First-principles data

[PBEsol, harmonic, at constant volume] ScAu2 (#139), element: Au: isochoric heat capacity at T = 298 K from harmonic lattice dynamics (DFT-PBEsol) = 71.7 J/(mol K)
[PBEsol, harmonic, at constant volume] La2Rh3Zn (#166): isochoric heat capacity at T = 298 K from harmonic lattice dynamics (DFT-PBEsol) = 144.6 J/(mol K)
[PBEsol, harmonic, at constant volume] Tm2CdGe2 (#127): isochoric heat capacity at T = 298 K from harmonic lattice dynamics (DFT-PBEsol) = 120.5 J/(mol K)
[PBEsol, harmonic, at constant volume] ThTiO4 (I41/a): isochoric heat capacity at T = 298 K from harmonic lattice dynamics (DFT-PBEsol) = 117.0 J/(mol K)
[PBEsol, harmonic, at constant volume] NaGaTe2 (I4/mcm), element: Na: isochoric heat capacity at T = 298 K from harmonic lattice dynamics (DFT-PBEsol) = 96.8 J/(mol K)
[PBEsol, harmonic, at constant volume] ZrPdSb (#186), element: Sb: isochoric heat capacity at T = 298 K from harmonic lattice dynamics (DFT-PBEsol) = 72.3 J/(mol K)
[PBEsol, harmonic, at constant volume] LuNbC2 (R-3m): isochoric heat capacity at T = 298 K from harmonic lattice dynamics (DFT-PBEsol) = 75.6 J/(mol K)
[PBEsol, harmonic, at constant volume] Na2La2Fe2Cl3 (#164): isochoric heat capacity at T = 298 K from harmonic lattice dynamics (DFT-PBEsol) = 216.0 J/(mol K)
[PBEsol, harmonic, at constant volume] Li2CoF4 (C2/m): isochoric heat capacity at T = 298 K from harmonic lattice dynamics (DFT-PBEsol) = 145.6 J/(mol K)
[PBEsol, harmonic, at constant volume] CsRbAu2I6 (#119), element: Rb: isochoric heat capacity at T = 298 K from harmonic lattice dynamics (DFT-PBEsol) = 246 J/(mol K)
[PBEsol, harmonic, at constant volume] ordered Ba0.75Sr0.25Al2 (#123): isochoric heat capacity at T = 298 K from harmonic lattice dynamics (DFT-PBEsol) = 69.9 J/(mol K)
[PBEsol, harmonic, at constant volume] ThAu2Ga2 (#139), element: Au: isochoric heat capacity at T = 298 K from harmonic lattice dynamics (DFT-PBEsol) = 121.0 J/(mol K)
[PBEsol, harmonic, at constant volume] BaAg2S2 (#164), element: Ag: isochoric heat capacity at T = 298 K from harmonic lattice dynamics (DFT-PBEsol) = 119.5 J/(mol K)
[PBEsol, harmonic, at constant volume] ScAuSi (F-43m), element: Au: isochoric heat capacity at T = 298 K from harmonic lattice dynamics (DFT-PBEsol) = 68.4 J/(mol K)
[PBEsol, harmonic, at constant volume] Rh2Pt (Pnma), element: Pt: isochoric heat capacity at T = 298 K from harmonic lattice dynamics (DFT-PBEsol) = 70.8 J/(mol K)
[PBEsol, harmonic, at constant volume] Ba3SiO (R-3c), element: Ba: isochoric heat capacity at T = 298 K from harmonic lattice dynamics (DFT-PBEsol) = 120.0 J/(mol K)
[PBEsol, harmonic, at constant volume] LiBeSb (#216), element: Sb: isochoric heat capacity at T = 298 K from harmonic lattice dynamics (DFT-PBEsol) = 62.1 J/(mol K)
[PBEsol, harmonic, at constant volume] phosphoryl nitride (PON) (#119): isochoric heat capacity at T = 298 K from harmonic lattice dynamics (DFT-PBEsol) = 42.3 J/(mol K)
[PBEsol, harmonic, at constant volume] kesterite CZGeS (Cu2ZnGeS4) (#82): isochoric heat capacity at T = 298 K from harmonic lattice dynamics (DFT-PBEsol) = 179.2 J/(mol K)
[PBEsol, harmonic, at constant volume] BaSnH (#63): isochoric heat capacity at T = 298 K from harmonic lattice dynamics (DFT-PBEsol) = 59.1 J/(mol K)
[PBEsol, harmonic, at constant volume] CuBO2 (I-42d): isochoric heat capacity at T = 298 K from harmonic lattice dynamics (DFT-PBEsol) = 63.2 J/(mol K)
[PBEsol, harmonic, at constant volume] YPd2Ge2 (#139), element: Ge: isochoric heat capacity at T = 298 K from harmonic lattice dynamics (DFT-PBEsol) = 119.0 J/(mol K)
[PBEsol, harmonic, at constant volume] Re3SnAs6 (I4/mmm), element: Sn: isochoric heat capacity at T = 298 K from harmonic lattice dynamics (DFT-PBEsol) = 232 J/(mol K)
[PBEsol, harmonic, at constant volume] CsZnAs (P63/mmc), element: Cs: isochoric heat capacity at T = 298 K from harmonic lattice dynamics (DFT-PBEsol) = 72.6 J/(mol K)